Simulation summary

ZrScF₇ (Cmmm), element: F, temperature: 800, vacancies: 0 by PET-MAD, by classical dynamics → log₁₀ of the fluorine tracer diffusion coefficient D* (or its upper limit) in the pristine crystal at 800 K, from MD with a universal interatomic potential -5.84 cm²/s, base-10 logarithm of the fluorine ionic conductivity (or its upper limit) in the pristine crystal at 800 K from molecular dynamics with a universal interatomic potential -1.15 S/cm, F diffusion activation energy Ea (defect-free crystal, universal MLIP MD) 0.29 eV